DFT results

At the r²SCAN+rVV10 level, Li2In2SiS6 [Cc] shows a formation energy per atom of -1.04 eV atom⁻¹.
At the r2SCAN level, Mn3In2Si [Cmmm] shows a formation energy per atom of 0.00 eV atom⁻¹.